Computed values

bismuth indium selenide (Bi₃InSe₆) in No. 160 by r²SCAN+rVV10 → constant-volume heat capacity at 50 K 125 J/(mol K), constant-volume heat capacity at 100 K 201 J/(mol K), constant-volume heat capacity at 200 K 235 J/(mol K), constant-volume heat capacity at 298 K 243 J/(mol K), constant-volume heat capacity at 600 K 248 J/(mol K), constant-volume heat capacity at 1000 K 249 J/(mol K)
La₂N₂Se in No. 15 by r²SCAN → constant-volume heat capacity at 50 K 32.5 J/(mol K), constant-volume heat capacity at 100 K 66.5 J/(mol K), constant-volume heat capacity at 200 K 95.0 J/(mol K), constant-volume heat capacity at 298 K 106.5 J/(mol K), constant-volume heat capacity at 600 K 118.5 J/(mol K), constant-volume heat capacity at 1000 K 122.0 J/(mol K)
BaLa2PdO5 in P4/mbm by r²SCAN → constant-volume heat capacity at 50 K 50.4 J/(mol K), constant-volume heat capacity at 100 K 108.0 J/(mol K), constant-volume heat capacity at 200 K 167.4 J/(mol K), constant-volume heat capacity at 298 K 191.7 J/(mol K), constant-volume heat capacity at 600 K 215.1 J/(mol K), constant-volume heat capacity at 1000 K 220.5 J/(mol K)
Ba4In2Te2Se5 in P4/mbm by r²SCAN+rVV10 → constant-volume heat capacity at 50 K 174 J/(mol K), constant-volume heat capacity at 100 K 264 J/(mol K), constant-volume heat capacity at 200 K 307 J/(mol K), constant-volume heat capacity at 298 K 316 J/(mol K), constant-volume heat capacity at 600 K 322 J/(mol K), constant-volume heat capacity at 1000 K 324 J/(mol K)
orthorhombic Fe₂Mo₃O₁₂ by r²SCAN+U → constant-volume heat capacity at 50 K 65 J/(mol K), constant-volume heat capacity at 100 K 151 J/(mol K), constant-volume heat capacity at 200 K 260 J/(mol K), constant-volume heat capacity at 298 K 314 J/(mol K), constant-volume heat capacity at 600 K 384 J/(mol K), constant-volume heat capacity at 1000 K 408 J/(mol K)
In₆AsO₁₂ in No. 148 by r²SCAN → constant-volume heat capacity at 50 K 70 J/(mol K), constant-volume heat capacity at 100 K 169 J/(mol K), constant-volume heat capacity at 200 K 304 J/(mol K), constant-volume heat capacity at 298 K 376 J/(mol K), constant-volume heat capacity at 600 K 445 J/(mol K), constant-volume heat capacity at 1000 K 464 J/(mol K)
SrAl₂GeO₆ in No. 15 by r²SCAN → constant-volume heat capacity at 50 K 31 J/(mol K), constant-volume heat capacity at 100 K 73 J/(mol K), constant-volume heat capacity at 200 K 136 J/(mol K), constant-volume heat capacity at 298 K 174 J/(mol K), constant-volume heat capacity at 600 K 223 J/(mol K), constant-volume heat capacity at 1000 K 239 J/(mol K)
ordered Hg₀.₅Zn₀.₅S in No. 115 by r²SCAN → constant-volume heat capacity at 50 K 17.2 J/(mol K), constant-volume heat capacity at 100 K 29.6 J/(mol K), constant-volume heat capacity at 200 K 42.2 J/(mol K), constant-volume heat capacity at 298 K 46.0 J/(mol K), constant-volume heat capacity at 600 K 48.8 J/(mol K), constant-volume heat capacity at 1000 K 49.6 J/(mol K)